Task: estimate the PET-OMat-S+D3(BJ) (machine-learned potential) result for Mg5S3SeTe in Imm2.
Answer: cell volume V 496.7 Å³ and number of formula units Z 2

Task: estimate the DFT (LDA) result for GaAs in P63/mmc.
Answer: cell volume V 74.04 Å³ and number of atoms in the cell 4

Q: What does DFT-r2SCAN give for CsAuAgCl3 in Ama2?
A: The cell volume V (24 atoms) is 741.6 Å³.

Q: What does DFT-r2SCAN give for dicobalt boride (Co2B) in Fddd?
A: The cell volume V is 412.8 Å³ and the number of formula units Z is 16.

Q: What does DFT-PBEsol give for La3Si2N3O4 in I-4m2?
A: The cell volume V (24 atoms) is 279.6 Å³ and the volume per atom is 11.65 Å³.

Q: What does r2SCAN+U give for ZnFeGeO4 in P4122?
A: The cell volume V (28 atoms) is 294.6 Å³.

Task: estimate the PET-OMat-S (machine-learned potential) result for BaZrAs2 in P63/mmc.
Answer: cell volume V 217.4 Å³ and number of atoms in the cell 8

Q: What does DFT-r2SCAN give for rutile SnO2 in P42/mnm?
A: The cell volume V (6 atoms) is 72.49 Å³ and the volume per atom is 12.08 Å³.